PBEsol+U gives Ag<sub>4</sub>Cu<sub>3</sub>F<sub>10</sub> (I4/mmm) (remark: has imaginary modes) a high-frequency dielectric constant of 3.51, a refractive index n of 1.87, a birefringence of 0.079, an electronic zero-frequency reflectivity R(0) of 0.092, an electronic polarizability α<sub>e</sub> of 23.9 Å³ per formula unit and a highest infrared-active longitudinal optical mode frequency of 542 1/cm.
r2SCAN+rVV10 predicts that C<sub>4</sub>H<sub>5</sub>LiO<sub>2</sub> (C2/c) has an E above hull of 129 meV per atom, an E<sub>coh</sub> of 4.78 eV atom⁻¹ and a volumetric mass density of 1.40 g/cm³.
r2SCAN with HSE06 band edges predicts that Ho on InAs(110) (remark: this method failed a lab check: a barrier's change between two contacts on one III–V crystal; this method failed a lab check: a barrier's change between two nitrides or other such compounds on Si or Ge; 4f levels left out) has an electron injection barrier of -0.616 eV and a hole injection barrier of 0.865 eV.
r2SCAN meta-GGA gives a (001)-oriented surface of Ni<sub>5</sub>PdBe<sub>4</sub>Zn<sub>3</sub> (I4mm) (non-spin-polarized) a surface formation energy of 1.17 J/m2.
r2SCAN meta-GGA predicts that LaGe<sub>3</sub> (Cmcm) has a free-carrier plasma energy without interband screening of 5.02 eV, a minimum unscreened plasma energy over polarizations of 1.87 eV, a first (lowest) plasmon energy of 14.64 eV, a localised surface plasmon Q factor (−ε<sub>1</sub>/ε<sub>2</sub>) for 633 nm light of 0.28 and a solar absorptance α<sub>s</sub> (opaque) of 38 %.
r2SCAN meta-GGA gives GeSi<sub>2</sub>As<sub>4</sub> (I-42m) a second-order elastic constant C<sub>11</sub> of 96.4 GPa, a second-order elastic constant C<sub>12</sub> of 46.4 GPa, a second-order elastic constant C<sub>13</sub> of 34.7 GPa, a second-order elastic constant C<sub>33</sub> of 96.7 GPa, a second-order elastic constant C<sub>44</sub> of 44.6 GPa and a second-order elastic constant C<sub>66</sub> of 56.2 GPa.
r2SCAN meta-GGA predicts that Zr<sub>3</sub>Cu<sub>2</sub>In<sub>3</sub> (P-62m) has a ΔH<sub>f</sub> of -0.33 eV atom⁻¹.
r2SCAN+rVV10, corrected for spin-orbit coupling predicts that CrSb<sub>2</sub> (Pnnm) has a ΔH<sub>f</sub> of -0.09 eV atom⁻¹.
r2SCAN meta-GGA predicts that two-layer pseudowollastonite (CaSiO<sub>3</sub>) (C2/c) has a per-axis rms displacement of Ca atoms from equilibrium at 298 K of 0.092 angstrom, a per-axis rms displacement of Si atoms from equilibrium at 298 K of 0.072 angstrom and a per-axis rms displacement of O atoms from equilibrium at 298 K of 0.100 angstrom.
MACE-MPA-0 (machine-learned potential) gives Hg<sub>2</sub>SnGeSb<sub>3</sub>P (P1) a volume per atom of 31.5 Å³/atom.
r2SCAN meta-GGA predicts that CaAg<sub>2</sub>Al (R-3m) has a ΔH<sub>f</sub> of -0.24 eV atom⁻¹.
r2SCAN meta-GGA predicts that Sc<sub>2</sub>WO<sub>6</sub> (P4<sub>2</sub>/mnm) has a volumetric mass density of 5.82 g/cm³, an energy relative to competing phases of 9 meV per atom and an E<sub>coh</sub> of 6.87 eV atom⁻¹.
r2SCAN meta-GGA predicts that CdNi deposited on amorphous Al<sub>2</sub>O<sub>3</sub> (remark: a learned potential made the glass) has a work function Φ of the detached electrode of 3.89 eV and an unrelaxed W<sub>sep</sub> of 0.656 J/m2.
r2SCAN shifted to the HSE06 gap gives K<sub>2</sub>TlBiF<sub>6</sub> (R3) a direct absorption onset at α = 1 μm⁻¹ of 5.77 eV, a calculated absorption onset relative to the band gap of 0.59 eV, a direct absorption onset at α = 10 μm⁻¹ of 6.06 eV, a direct absorption coefficient at 589 nm of 0.00 per μm and an ideal solar cell efficiency for a 0.5 μm thick absorber with direct absorption only of 0.0 %.
r2SCAN meta-GGA gives ThCr2Si2-type Co2NdSi2 a free-carrier plasma energy without interband screening of 4.09 eV, a minimum unscreened plasma energy over polarizations of 3.38 eV, a first (lowest) plasmon energy of 16.45 eV, a localised surface plasmon Q factor (−ε<sub>1</sub>/ε<sub>2</sub>) for 633 nm light of 0.01, a solar absorptance α<sub>s</sub> (opaque) of 48 % and a T<sub>lum</sub> (film thickness 10 nm) of 37 %.
r2SCAN meta-GGA gives ZrPt<sub>4</sub>In (Cmcm) a calculated E<sub>g</sub>^SOC of 0.00 eV.
r2SCAN+rVV10 shifted to the HSE06 gap predicts that RbRaNbS<sub>4</sub> (P2<sub>1</sub>/m) has a refractive index approximately perpendicular to (001) at a wavelength of 589 nm of 2.25, a refractive index n along [010] at λ = 589 nm of 2.31 and an index of refraction at 7° to the a-axis for a wavelength of 589 nm of 2.34.
r2SCAN meta-GGA gives TiNb<sub>2</sub>Ru<sub>5</sub>B<sub>2</sub> (P4/mbm) a bulk modulus K of 279 GPa.
r2SCAN meta-GGA gives RbNi<sub>2</sub>S<sub>3</sub> (R-3m) a main component V<sub>zz</sub> of the EFG tensor at Rb of -3.84 ×10²¹ V/m², an asymmetry parameter of the electric field gradient at Rb of 0.00, a Rb quadrupolar coupling magnitude of 12.4 MHz, a highest NQR transition frequency for Rb of 6.20 MHz, a main component V<sub>zz</sub> of the EFG tensor at S of -3.92 ×10²¹ V/m² and an asymmetry parameter of the electric field gradient at S of 0.60.
r2SCAN meta-GGA gives FePtGa (P6<sub>3</sub>/mmc) a maximum atomic magnetic moment μ<sub>max</sub> of 3.16 μ_B, a magnetisation μ<sub>0M</sub> of 0.85 T, an absolute value of the spin polarization at E<sub>F</sub> of 47 % and a magnetic energy difference ΔE = E<sub>other</sub> − E<sub>FM</sub> (lowest-energy other order) of 39 meV per magnetic atom.
r2SCAN+U predicts that Rb<sub>2</sub>LiPuBr<sub>5</sub> (Cmc2<sub>1</sub>) has a volume per atom of 34.7 Å³/atom.
HSE06 hybrid DFT predicts that Cr<sub>2</sub>TiO<sub>8</sub> (C2/c) has a calculated direct band gap of 3.75 eV and a calculated E<sub>g</sub>^SOC of 3.70 eV.
r2SCAN + spin-orbit coupling gives holes in InSbSe<sub>2</sub> (R-3m) (remark: The undoped crystal's own electrons and holes change the coefficient by 10 μV/K or more up to 10²⁰ per cm³ at 300 K, up to 10²⁰ at 600 K and up to 10²⁰ at 900 K, and the second set's often at heavier doping and lower temperature too. Those values hang on the overlap, and on giving electrons and holes the same relaxation time. r2SCAN can close a real gap. HSE06 gives these bands no gap) a max. power factor/τ (Seebeck magnitude ≥ 100 μV/K, T = 600 K) of 90 ×10¹⁰ W/(m K² s).
r2SCAN+D4 predicts that scheelite SrWO4 (I41/a) has a volume per atom of 14.6 Å³/atom.
r2SCAN meta-GGA predicts that Tb<sub>4</sub>Co<sub>2</sub>C<sub>3</sub> (P2/m) has a 5d-projected local density of states at the Fermi level per eV per terbium atom of 0.43, a 3d-projected local density of states at the Fermi level per eV per cobalt atom of 0.42 and a 2p-projected local density of states at the Fermi level per eV per carbon atom of 0.086.
r2SCAN meta-GGA gives MoIr<sub>3</sub>Si<sub>5</sub> (P3m1) a DOS near E<sub>F</sub> (about ±0.2 eV) of 0.139 states/eV per atom, a Hill-averaged shear modulus G<sub>H</sub> of 60.24 GPa, a VRH Young's modulus of 165.1 GPa, a C11 of 303.5 GPa, a C12 of 173.6 GPa and a C13 of 151.8 GPa.
HSE06 hybrid DFT gives Cs<sub>2</sub>ZnCl<sub>5</sub> (P4/mmm) a highest phonon frequency at q = 0 for the cell used in the calculation of 241.3 1/cm.
r2SCAN meta-GGA gives Sr<sub>2</sub>PdAu<sub>4</sub>Ga<sub>3</sub> (P-4m2) a free-carrier plasma energy without interband screening of 5.11 eV, a minimum unscreened plasma energy over polarizations of 4.10 eV, a first (lowest) plasmon energy of 11.33 eV, a localised surface plasmon Q factor (−ε<sub>1</sub>/ε<sub>2</sub>) for 633 nm light of 0.69, a solar absorptance α<sub>s</sub> (opaque) of 31 % and a T<sub>lum</sub> (film thickness 10 nm) of 31 %.
r2SCAN meta-GGA gives Fe<sub>2</sub>MnAl (I4mm) an average linear thermal expansivity at T = 300 K of 12.8 10⁻⁶/K, a thermal expansivity due to electrons of 0.1 10⁻⁶/K, a Gruneisen constant at 300 K of 1.41, a (∂P/∂T)_V at 300 K of 4.3 MPa/K and a relative volume increase due to zero-point motion of 0.66 % of volume.
r2SCAN meta-GGA predicts that AcAg<sub>2</sub> (P6/mmm) has an average Bader volume of Ac of 27.7 Å³ and an average Bader volume of Ag of 26.9 Å³.
r2SCAN meta-GGA gives Nd<sub>2</sub>Zn<sub>15</sub>Ge<sub>2</sub> (R-3m) a 5d-projected electron count per Nd site in the occupied bands of 3.2, an E<sub>F</sub>-referenced center of mass of the occupied Nd 5d partial DOS of -2.61 eV, a 3d-projected electron count per Zn site in the occupied bands of 10, an E<sub>F</sub>-referenced center of mass of the occupied Zn 3d partial DOS of -7.97 eV, a 4s-projected electron count per Ge site in the occupied bands of 1.6 and an E<sub>F</sub>-referenced center of mass of the occupied Ge 4s partial DOS of -8.98 eV.
r2SCAN with HSE06 band edges predicts that a magnesium interstitial in MgSeO<sub>4</sub> (Pnma) (atomic chemical potentials pinned by the products of host decomposition) (remark: further charges may be stable) has a charge-state +2 formation energy (E<sub>F</sub> at the VB maximum) of -3.85 eV, a charge-state +1 formation energy (E<sub>F</sub> at the VB maximum) of -0.74 eV and a charge-state 0 formation energy (E<sub>F</sub> at the VB maximum) of 2.85 eV.